Calculated properties

| Crystal | Space group | Method | First moment of the normalized silver partial phonon density of states [cm-1] | First moment of the normalized barium partial phonon density of states [cm-1] | First moment of the normalized sulfur partial phonon density of states [cm-1] |
|---|---|---|---|---|---|
| Ba3Ag2S4 | C2/m, monoclinic | r²SCAN+rVV10 | 73 | 89 | 195 |